Simulation summary

[DFT (LDA)] LiHfPtGa [F-43m, No. 216]: CBM effective mass = 2.05 m_e
[DFT (r2SCAN)] Y2FeNiC [P4/mmm, No. 123]: Ni quadrupolar coupling constant C_Q (absolute value) = 2.01 MHz, highest Ni NQR frequency = 1.01 MHz, zz component of the C electric-field-gradient tensor in its principal axis system = -2.41 ×10²¹ V/m², quadrupole asymmetry parameter for carbon = 0.00
[DFT (r2SCAN)] SnGe5Se5Te [P3m1, No. 156], substitutional Bi on the Sn site, 1 in every 4 substituted (remark: doubtful): energy of substitution = 0.88 eV
[hybrid DFT (HSE06)] RbYS2 [R-3m], Y on Rb's site (remark: further charges may be stable): (2+/+) charge transition level above the VBM = 2.84 eV, (2+/+) charge transition level below the CBM = 0.42 eV
[rVV10] antimony sulfobromide [C2/m, No. 12], at 4 GPa: lowest zone-center optical phonon frequency (negative if imaginary) = 53.62 cm^-1
[r2SCAN+U] Sr4CoNbO8 [Cmmm]: energy above the convex hull = 0.0 meV atom⁻¹, density ρ = 5.57 g/cc
[DFT (r2SCAN)] ZnInPS [R3m, No. 160]: u_rms of Zn along c at 298 K = 0.103 Å, u_rms of Zn perpendicular to c at 298 K = 0.119 Å, u_rms of In along c at 298 K = 0.105 Å, u_rms of In perpendicular to c at 298 K = 0.100 Å, u_rms of P along c at 298 K = 0.095 Å, u_rms of P perpendicular to c at 298 K = 0.096 Å
[DFT (r2SCAN)] Ba8PtAu2 [C2/m], (110) surface, ending in Ba over Ba and Au: specific surface energy = 0.39 J/m2
[hybrid DFT (HSE06)] MgCdSSe [R3m, No. 160]: volume per atom = 25.8 A^3/atom
[DFT (r2SCAN)] magnesium silicon phosphide (110) surface [Pna21, No. 33], MgP termination above Mg, from the bulk band edges: valence band maximum below the vacuum level = 5.43 eV
[DFT (r2SCAN)] EuIrAl4Si2 [P4/mmm, No. 123]: D(E) averaged from about 0.4 eV below to about 0.4 eV above E_F = 0.446 states/eV per atom, electron spin polarization in an energy window around E_F = 49.22 %, maximum atom-resolved spin moment = 6.825 μB
[GAM] Cu5Zn2Al, (100) slab, film thickness ca. 7 Å, Miller indices {110} in the underlying tetragonal lattice, Ga substitution at the outermost Al positions: WF = 4.15 eV
[r2SCAN+rVV10] GeO2-ZrO2-Nb2O5-SiO2 glass (34.1 mol% ZrO2, 9.9 mol% Nb2O5 and 7.7 mol% SiO2, balance GeO2) (remark: a learned potential made the glass; this method failed its lab check; its conductivities tend to be low): vibrational thermal conductivity at 600 K in the Allen–Feldman model = 0.868 W/m·K
[DFT (r2SCAN)] Sr3Mg2Zn4 [C2/m, No. 12]: ρλ figure of merit along the worst transport axis = 35.1 ×10⁻¹⁶ Ω m²
[DFT (r2SCAN)] Na2Al2Si3O10·2H2O [Fdd2], (100) surface, ending in half a plane of O over SiOH, half a plane of O and O, from the bulk band edges: surface electron affinity χ = 2.11 eV
[Boltzmann equation in the hybrid HSE06, with Sr's mass set to 40] Sr2AlVO6 [Fm-3m, No. 225], temperature: 300, grain: 20, mass of: Sr, mass: 40.0: mean LTC at 300 K and 20 nm grain size from BTE calculations with the HSE06 hybrid functional after changing one element's atomic mass = 5.24 W/m·K